{"compound": "BiAl2Te4", "space_group": "I4/m", "method": "r²SCAN+rVV10", "magnitude of the Al quadrupole coupling constant [MHz]": 1.31, "highest nuclear quadrupole resonance frequency of aluminum [MHz]": 0.392, "electric field gradient Vzz at Te [×10²¹ V/m²]": -12.7, "EFG asymmetry (Te)": 0.37}
{"compound": "K2Ca3Cl8", "space_group": "C2/m", "method": "r²SCAN+rVV10", "conduction-band effective mass [m₀]": 0.56}
{"compound": "zirconium molybdenum oxide (ZrMo₂O₆)", "space_group": "P2₁/c, No. 14", "method": "HSE06 hybrid DFT", "calculated energy band gap [eV]": 0.00}
{"compound": "ordered Ba₀.₂Sr₀.₄Ca₀.₄O", "space_group": "C2/m, No. 12", "method": "PBEsol+D3", "remark": "doubtful: it includes the strain energy of another functional's geometry", "ΔHf [eV per atom]": -2.85}
{"compound": "ZnCr₃O(PO₄)₃", "space_group": "P2₁/m, No. 11", "method": "r²SCAN+U", "convex hull distance ΔE_hull [meV atom⁻¹]": 73, "crystal density [g cm⁻³]": 3.75}
{"compound": "ZnPtSbO6", "space_group": "P-31c", "method": "r2SCAN meta-GGA", "log-log slope of magnetic moment versus volume": 0.19, "bulk modulus B [GPa]": 139}
{"compound": "D023 MnPd₃", "system": "dilute Fe dopant", "method": "r2SCAN meta-GGA", "remark": "it replaces Mn; with a chemical potential of -1.28 eV for the replaced atom", "heat of solution with respect to the pure elemental solute [eV]": -0.40}
{"compound": "Ca₈IrIn₂ intermetallic", "space_group": "C2/m, No. 12", "method": "r2SCAN meta-GGA", "average volume of calcium atoms by Bader partitioning [Å^3]": 18.3, "average volume of iridium atoms by Bader partitioning [Å^3]": 63.5, "average volume of indium atoms by Bader partitioning [Å^3]": 65.9}
{"compound": "FeCo₂Ni₂ intermetallic", "space_group": "P4/n, No. 85", "system": "m/n superlattice, m = 2, n = 2", "method": "DFT (PBEsol)", "net magnetic moment μ [μB per atom]": 1.40}
{"compound": "Ba₃SiO", "space_group": "Imma, No. 74", "system": "(011) facet, terminated by a half-occupied layer of Ba over Si", "method": "r²SCAN+rVV10", "work function φ [eV]": 2.69}
{"compound": "calcium copper oxide (Ca₂Cu₃O₅)", "space_group": "Cmmm, No. 65", "method": "r2SCAN meta-GGA", "net magnetic moment μ [μB per atom]": 0.00}
{"compound": "hafnium(IV) sulfide (HfS₂)", "space_group": "P2₁/m, No. 11", "method": "r2SCAN meta-GGA", "frequency of the strongest IR mode [cm⁻¹]": 232, "infrared intensity IIR of the strongest IR-active phonon [km/mol]": 583, "combined IR intensity of all vibrational modes [km/mol]": 1447, "highest LO frequency of the IR-active modes [cm⁻¹]": 368}
{"compound": "gallium iridium sulfide (GaIrS)", "space_group": "Pmn2₁, No. 31", "method": "r2SCAN meta-GGA", "convex hull distance ΔE_hull [meV atom⁻¹]": 64, "cohesive energy per atom [eV per atom]": 4.81, "crystal density [g cm⁻³]": 9.99, "DFT+SOC formation energy [eV per atom]": -0.497}
{"compound": "Ce₄B₂N₅", "space_group": "C2/m, No. 12", "method": "r2SCAN meta-GGA", "average volume of cerium atoms by Bader partitioning [Å^3]": 17.9, "average volume of boron atoms by Bader partitioning [Å^3]": 5.3, "average volume of nitrogen atoms by Bader partitioning [Å^3]": 13.7}
{"compound": "NbCo₃ intermetallic", "space_group": "R-3m, No. 166", "method": "SevenNet-l3i5 (machine-learned potential)", "ΔHf [eV per atom]": -0.19, "experiment": "NbCo3 (phase not stated): formation enthalpy = -0.153 eV/atom (298 K)"}
{"compound": "C2H14CuF8N2O4V2", "space_group": "P-1", "method": "r²SCAN+U+rVV10", "net magnetization [T]": 0.040}
{"compound": "WCl₃Br", "space_group": "C2/m, No. 12", "system": "I on the Cl site (I_Cl) (2-fold site), 16.7% I substitution", "method": "r²SCAN+D3(BJ)", "a [Å]": 12.56, "unit-cell parameter b [Å]": 6.743, "unit-cell parameter c [Å]": 8.039, "⟨d⟩ from the doped site to its 2 NNs [Å]": 2.665, "lattice volume change on a per-atom basis [%]": 6.654}
{"compound": "Nb2Ni", "space_group": "I4/mcm", "method": "r2SCAN meta-GGA", "plasma frequency [eV]": 3.9, "rms electron speed at EF [×10⁶ m/s]": 0.28, "total DOS at the Fermi level (both spins) [per eV per atom]": 1.17, "λep": 0.76, "λtr": 0.76, "λtr-weighted median phonon energy [meV]": 18}
{"compound": "Lu₃Os intermetallic", "space_group": "Pnma, No. 62", "method": "r²SCAN with the coupling to phonons", "r2SCAN Sommerfeld coefficient [mJ/(mol K²)]": 6.53}
{"compound": "C₂₀H₁₄N₂O₂", "space_group": "P2₁/c, No. 14", "method": "r²SCAN+rVV10", "magnitude of the N quadrupole coupling constant [MHz]": 4.42, "highest nuclear quadrupole resonance frequency of nitrogen [MHz]": 3.50}
{"compound": "GdNi2O4", "space_group": "Fd-3m", "system": "(311) surface", "method": "r2SCAN meta-GGA", "specific surface energy [J/m^2]": 0.96}
{"compound": "ordered CaGa₀.₂₅Al₀.₇₅", "space_group": "Pmm2, No. 25", "method": "r2SCAN meta-GGA", "electric field gradient Vzz at Ga [×10²¹ V/m²]": 7.34, "EFG asymmetry (Ga)": 0.04, "magnitude of the Ga quadrupole coupling constant [MHz]": 30.4, "highest nuclear quadrupole resonance frequency of gallium [MHz]": 15.2}
{"compound": "magnesium scandium hafnium nitride (MgScHf₂N₄)", "space_group": "Imma, No. 74", "method": "r2SCAN meta-GGA", "real permittivity ε′ at 633 nm": 0.56, "imaginary part of the relative permittivity at 633 nm": 0.68}
{"compound": "HfZr2TiO8", "space_group": "P-42m", "method": "r2SCAN meta-GGA", "a [Å]": 5.070, "unit-cell parameter c [Å]": 5.062, "crystal density [g cm⁻³]": 6.849, "⟨dNN⟩ [Å]": 1.995}
{"compound": "cesium manganese rhodium hydride (Cs₂MnRhH₆)", "space_group": "P-3m1, No. 164", "method": "r2SCAN meta-GGA", "Mn 3d partial density of states at the Fermi level per eV per Mn atom": 0.51, "Rh 4d partial density of states at the Fermi level per eV per Rh atom": 0.52, "H 1s partial density of states at the Fermi level per eV per H atom": 0.085}
{"compound": "MoP2", "space_group": "Cmc21", "method": "optB88-vdW", "DOS within ~0.4 eV of EF [states/eV per atom]": 0.181}
{"compound": "As₂Te₂S", "space_group": "R-3m, No. 166", "system": "n-type carriers", "method": "r²SCAN + SOC", "remark": "The undoped crystal's own electrons and holes change the coefficient by 10 μV/K or more up to 10¹⁸ per cm³ at 600 K and up to 10¹⁹ at 900 K, and the second set's often at heavier doping and lower temperature too. Those values hang on the gap, and on giving electrons and holes the same relaxation time. r2SCAN usually makes a gap too narrow. HSE06 gives these bands a gap of 0.81 eV", "peak τ-scaled power factor σS²/τ at 300 K [×10¹⁰ W/(m K² s)]": 14}
{"compound": "Cd3ZnSe4", "space_group": "P-43m", "method": "phonons at Γ and the response to a field (r²SCAN+rVV10)", "total (electronic + ionic) dielectric constant passed to AMSET": 9.8, "effective polar phonon energy [meV]": 26}
{"compound": "Sr₂AuZn₇ intermetallic", "space_group": "P-4m2, No. 115", "method": "r2SCAN meta-GGA", "gold 5d occupation number per atom": 9.8, "normalized first moment of the occupied Au 5d projected density of states about EF [eV]": -4.83, "zinc 3d occupation number per atom": 10, "normalized first moment of the occupied Zn 3d projected density of states about EF [eV]": -7.41}
{"compound": "R-3m RbTbS2(10-14) on F-43m InP(110)", "method": "r²SCAN+rVV10 with HSE06 band edges", "remark": "4f levels left out", "ΔEv (RbTbS₂ relative to InP) [eV]": -0.94, "ΔEc (RbTbS₂ relative to InP) [eV]": 0.80}
{"compound": "Fe4IrNiGe2", "space_group": "P-4m2", "method": "HSE06 hybrid DFT", "calculated energy band gap [eV]": 0.00}
{"compound": "YAuO2", "space_group": "R-3m", "method": "r2SCAN meta-GGA", "V/N [A^3/atom]": 16.5}